| compound | symmetry | case | functional | remark | result |
|---|---|---|---|---|---|
| Ac<sub>2</sub>MgSnO<sub>6</sub> | P2<sub>1</sub>/c, #14 | - | DFT-r2SCAN | - | E<sub>f</sub> -3.07 eV/atom |
| YScHf2As4 | P2/m | - | DFT-r2SCAN | - | imaginary part of the dielectric constant due to interband transitions at 3 eV 10; imaginary part of the dielectric constant due to interband transitions at 5 eV 11 |
| C18H16CdN14O2 | P-1 | - | r2SCAN+rVV10 | - | electron occupation of the 4d subshell per cadmium atom 10; occupied Cd 4d band centre relative to the VBM -6.23 eV; electron occupation of the 2p subshell per carbon atom 2.7; occupied C 2p band centre relative to the VBM -5.04 eV; electron occupation of the 2p subshell per oxygen atom 5.1; occupied O 2p band centre relative to the VBM -3.90 eV |
| Hf<sub>10</sub>NiSnSb<sub>4</sub> | I422, #97 | - | DFT-r2SCAN | - | V/N 20.8 Å³/atom |
| Sc<sub>2</sub>ZrN<sub>3</sub> | Immm, #71 | -0.5% uniaxial strain parallel to [010] | HSE12s | without LO-TO splitting | top zone-centre optical mode 572 cm⁻¹ |
| AgBi<sub>3</sub>O<sub>2</sub>(PO<sub>4</sub>)<sub>2</sub> | P1, #1 | C<sub>O</sub> center, 1a site (0.21, 0.51, 0.73), in equilibrium with the host's decomposition products | r2SCAN with HSE06 band edges | further charges may be stable | E<sub>form</sub> at the VBM (q = 0) 10.96 eV; E<sub>form</sub> at the VBM (q = -1) 12.47 eV; E<sub>form</sub> at the VBM (q = -2) 14.05 eV |
| BaNb2O6 | C2/m | - | HSE06+BSE | - | lowest direct exciton binding energy 1.205 eV; lowest bright exciton energy 4.420 eV; n<sub>BSE</sub>(589 nm) 2.061 |
| KSr<sub>2</sub>InBr<sub>6</sub> | R3, #146 | - | DFT-r2SCAN | - | bandgap (r2SCAN, SOC not included) 3.80 eV |
| LaV<sub>0.25</sub>Rh<sub>0.75</sub>O<sub>3</sub> | Pnma, #62 | chemically disordered alloy | r2SCAN+U | - | energy of mixing -0.4 meV atom⁻¹; alloy interaction parameter -0.012 eV per shared site; calculated density 7.39 g/cc; departure of the cell volume from Vegard's law (positive if larger) 0.1 % |
| Mn6(PO4)4·H2O | Cc | - | r2SCAN+U | - | average Bader volume per Mn atom 10.9 Å³; average Bader volume per H atom 2.0 Å³; average Bader volume per P atom 2.8 Å³; average Bader volume per O atom 14.8 Å³ |
| VReS4 | Pnma | - | r2SCAN+rVV10 | - | E<sub>f</sub> -0.92 eV/atom |
| MnTi4N5 | I4/m | - | DFT-r2SCAN | - | stiffness coefficient c<sub>11</sub> 487 GPa; stiffness coefficient c<sub>12</sub> 174 GPa; stiffness coefficient c<sub>13</sub> 133 GPa; stiffness coefficient c<sub>33</sub> 549 GPa; stiffness coefficient c<sub>44</sub> 176 GPa; stiffness coefficient c<sub>66</sub> 168 GPa |
| K4Na2PBi | Amm2 | - | DFT-r2SCAN | - | V/N 34.8 Å³/atom |
| SrLaAgS<sub>3</sub> | Pnma, #62 | - | r2SCAN+rVV10 | - | occupied S 3p band centre relative to the VBM -2.05 eV |
| HfVF<sub>6</sub> | Fm-3m, #225 | with the lattice vectors of HfNbF<sub>6</sub> | DFT (LDA) | - | net spin moment 0.38 μ_B/atom |
| SrLaMgRuO6 | Pc, No. 7 | T = 600 K | DFT-r2SCAN | - | phonon frequency at 50% of cumulative κ<sub>lat</sub> (grain size 100 nm) 59 cm⁻¹; phonon frequency at 90% of cumulative κ<sub>lat</sub> (grain size 100 nm) 323 cm⁻¹ |
| La6As3Te2Se | C2/m | - | r2SCAN+rVV10 | - | electron occupation of the 5d subshell per lanthanum atom 2.0; electron occupation of the 4f subshell per lanthanum atom 0.2; occupied La 4f band center relative to the Fermi level -2.28 eV; electron occupation of the 4s subshell per arsenic atom 1.5; occupied As 4s band center relative to the Fermi level -10.58 eV; electron occupation of the 4p subshell per arsenic atom 3.8 |
| ScTaS<sub>4</sub> | P2/m, #10 | CB electrons | r2SCAN + SOC | The undoped crystal's own electrons and holes change the coefficient by 10 μV/K or more up to 10¹⁹ per cm³ at 600 K and up to 10²⁰ at 900 K, and the second set's often at heavier doping and lower temperature too. Those values hang on the gap, and on giving electrons and holes the same relaxation time. r2SCAN usually makes a gap too narrow. HSE06 gives these bands a gap of 0.70 eV | Seebeck coefficient at 300 K and a carrier concentration of 1e+18 cm⁻³ -497 μV/K; Seebeck coefficient at 300 K and a carrier concentration of 1e+19 cm⁻³ -314 μV/K; Seebeck coefficient at 300 K and a carrier concentration of 1e+20 cm⁻³ -160 μV/K; Seebeck coefficient at 300 K and a carrier concentration of 1e+21 cm⁻³ -44 μV/K |
| MnSn | P6/mmm, #191 | (10-11) surface, terminated by 2 Mn over Sn | DFT-r2SCAN | - | work function φ 3.79 eV |
| Cu<sub>3</sub>VTe<sub>2</sub>Se<sub>2</sub> | Cmm2, #35 | temp. 300 K | DFT-r2SCAN | - | third- to second-order force ratio F<sub>3</sub>/F<sub>2</sub> in percent at classical thermal displacements 20; percentage share of four-phonon interactions in the scattering of heat-conducting phonons 10; percent of lattice heat conduction due to interband phonon tunneling 1 |
| Ca3(BO3)As | P63/mmc | - | DFT-r2SCAN | - | K/μ 1.45; P-wave velocity V<sub>P</sub> 6.56 km/s; S-wave velocity V<sub>S</sub> 3.93 km/s; Debye velocity 4.35 km/s; Debye temperature θ<sub>D</sub> 505 K; minimum lattice contribution to the thermal conductivity 1.2 W/m·K |
| Mg<sub>5</sub>Zn<sub>4</sub>Sn | P4/mmm, #123 | 119Sn Mössbauer spectroscopy | DFT-r2SCAN | - | Sn Mössbauer isomer shift with respect to CaSnO<sub>3</sub> or SnO<sub>2</sub> 2.51 mm/s; quadrupole splitting (QS) at the Sn site 0.48 mm/s; EFG V<sub>zz</sub> (Sn) -5.74 ×10²¹ V/m²; EFG asymmetry (Sn) 0.00 |
| Fr<sub>2</sub>Cu<sub>3</sub>FeF<sub>12</sub> | C2/m, #12 | - | r2SCAN+U | - | magnitude of the Fe spin magnetic moment with spin-orbit coupling 4.01 μB; net spin moment with SOC 3.00 μB per formula unit |
| Nb<sub>4</sub>O<sub>5</sub> | P4<sub>2</sub>/nmc, #137 | (100) surface, terminated by NbO<sub>2</sub> over Nb<sub>2</sub>O | DFT-r2SCAN | - | tensile surface stress τ averaged over in-plane directions 1.3 N/m |